Simulation summary

rhombohedral SrPtCuZn [No. 160] by r2SCAN+SOC → density of states within about 0.2 eV of the Fermi energy 0.368 states/eV per atom, average vF 6.256 10⁵ m/s
orthorhombic vanadium carbide [No. 63], in the VB lattice by AM05 → density of states within about 0.2 eV of the Fermi energy 0.759 states/eV per atom, average vF 3.698 10⁵ m/s
tetragonal NbMoCu2Al4 [No. 115] by HSE12s → density of states within about 0.2 eV of the Fermi energy 0.427 states/eV per atom
cubic ZrRuRhGa [No. 216] by TPSS → density of states within about 0.2 eV of the Fermi energy 0.095 states/eV per atom